Simulation summary

r²SCAN gives hexagonal Al2 Si2 Sr1 in P63/mmc a number of electrons in occupied 3p states per Al atom of 2.0, a DOS-weighted average of E − E_F over occupied Al 3p states of -4.34 eV, a number of electrons in occupied 3p states per Si atom of 3.5 and a DOS-weighted average of E − E_F over occupied Si 3p states of -2.61 eV. r²SCAN gives orthorhombic Co6 Ge2 Si1 in Amm2 a number of electrons in occupied 3d states per Co atom of 7.9, a DOS-weighted average of E − E_F over occupied Co 3d states of -2.33 eV, a number of electrons in occupied 4s states per Ge atom of 1.4, a DOS-weighted average of E − E_F over occupied Ge 4s states of -10.00 eV, a number of electrons in occupied 4p states per Ge atom of 3.1 and a DOS-weighted average of E − E_F over occupied Ge 4p states of -4.79 eV. r²SCAN+rVV10 predicts that C20H32Ag2N6O6P2 in P-1 has a number of electrons in occupied 4d states per Ag atom of 9.8, a silver 4d band centre (filled states only, valence band top at zero) of -2.62 eV, a number of electrons in occupied 2p states per C atom of 2.8, a carbon 2p band centre (filled states only, valence band top at zero) of -5.91 eV, a number of electrons in occupied 3p states per P atom of 2.9 and a phosphorus 3p band centre (filled states only, valence band top at zero) of -3.86 eV. r²SCAN predicts that tetragonal As1 P1 Zr1 in P4/nmm has a number of electrons in occupied 4d states per Zr atom of 3.1, a DOS-weighted average of E − E_F over occupied Zr 4d states of -3.15 eV, a number of electrons in occupied 4s states per As atom of 1.6, a DOS-weighted average of E − E_F over occupied As 4s states of -10.78 eV, a number of electrons in occupied 4p states per As atom of 3.6 and a DOS-weighted average of E − E_F over occupied As 4p states of -2.79 eV. r²SCAN gives orthorhombic Ga4 Ni1 V3 in Pmn21 a number of electrons in occupied 3d states per V atom of 4.0, a DOS-weighted average of E − E_F over occupied V 3d states of -1.61 eV, a number of electrons in occupied 3d states per Ni atom of 8.9, a DOS-weighted average of E − E_F over occupied Ni 3d states of -1.89 eV, a number of electrons in occupied 4s states per Ga atom of 1.1 and a DOS-weighted average of E − E_F over occupied Ga 4s states of -7.08 eV. r²SCAN+rVV10 gives diyttrium carbide electride a number of electrons in occupied 4d states per Y atom of 1.8, a number of electrons in occupied 2p states per C atom of 3.4 and a DOS-weighted average of E − E_F over occupied C 2p states of -1.99 eV. r²SCAN gives monoclinic Al2 La3 Sn4 in C2/m a number of electrons in occupied 5d states per La atom of 2.2, a DOS-weighted average of E − E_F over occupied La 5d states of -2.30 eV, a number of electrons in occupied 4f states per La atom of 0.2, a DOS-weighted average of E − E_F over occupied La 4f states of -1.47 eV, a number of electrons in occupied 3p states per Al atom of 2.1 and a DOS-weighted average of E − E_F over occupied Al 3p states of -3.24 eV. r²SCAN predicts that monoclinic Ag1 S4 Sb2 in C2/c has a number of electrons in occupied 4d states per Ag atom of 9.8, a DOS-weighted average of E − E_F over occupied Ag 4d states of -3.66 eV, a number of electrons in occupied 5s states per Sb atom of 1.8, a DOS-weighted average of E − E_F over occupied Sb 5s states of -8.58 eV, a number of electrons in occupied 5p states per Sb atom of 2.3 and a number of electrons in occupied 3p states per S atom of 4.7. r²SCAN gives V6PtAl5 in Immm a number of electrons in occupied 3d states per V atom of 4.0, a DOS-weighted average of E − E_F over occupied V 3d states of -1.72 eV, a number of electrons in occupied 5d states per Pt atom of 9.0, a DOS-weighted average of E − E_F over occupied Pt 5d states of -4.15 eV, a number of electrons in occupied 3p states per Al atom of 2.4 and a DOS-weighted average of E − E_F over occupied Al 3p states of -3.61 eV. r²SCAN+rVV10 gives orthorhombic Bi1 H1 O6 Se2 in Cmc21 a number of electrons in occupied 4p states per Se atom of 2.1, a selenium 4p band centre (filled states only, valence band top at zero) of -4.68 eV, a number of electrons in occupied 2p states per O atom of 4.9 and an oxygen 2p band centre (filled states only, valence band top at zero) of -2.73 eV. r²SCAN+U predicts that trigonal Fe1 O6 Sb1 Ti1 in P-31c has a number of electrons in occupied 3d states per Fe atom of 5.6, an iron 3d band centre (filled states only, valence band top at zero) of -5.95 eV, a number of electrons in occupied 3d states per Ti atom of 1.9, a titanium 3d band centre (filled states only, valence band top at zero) of -3.18 eV, a number of electrons in occupied 5s states per Sb atom of 0.7 and an antimony 5s band centre (filled states only, valence band top at zero) of -7.96 eV. r²SCAN+rVV10 predicts that orthorhombic Ge2 Ni1 Rh1 Sr2 in Ibam has a number of electrons in occupied 4p states per Ge atom of 3.3 and a DOS-weighted average of E − E_F over occupied Ge 4p states of -2.95 eV.